Simulation summary

formula & space group & functional & n-type doping limit below the conduction-band bottom [eV] & p-type doping limit above the valence-band top [eV] & lower doping limit [eV] \\
\hline
Sr2MgGe2O7 & P-421m & the study of doping limits (r2SCAN, against HSE06's band edges) & 0.35 & 2.03 & 0.35 \\